Calculated properties

We ran DFT (r2SCAN) on monoclinic Ga1 In3 O16 Ta4 in C2 and found that its calculated direct band gap is 4.341 eV.
When trigonal As2 Bi4 Se3 in P-3m1 (-2% [1-100] uniaxial strain) is calculated with rVV10 (remark: doubtful: the gap is so narrow that the bands may be crossed or inverted), the calculated direct band gap is 0.098 eV.
We ran r2SCAN+rVV10 on tetragonal C2 Mg1 in P4_2/mnm and found that its calculated direct band gap is 3.162 eV.
We ran hybrid DFT (HSE06) on trigonal Cd2 Mg1 S2 Te1 in P3m1 (ε_biax = +4.5% in the (0001) plane) and found that its calculated direct band gap is 1.237 eV, its E_strain is 29.37 meV per atom and its average in-plane stress (tensile positive) is 3.601 GPa.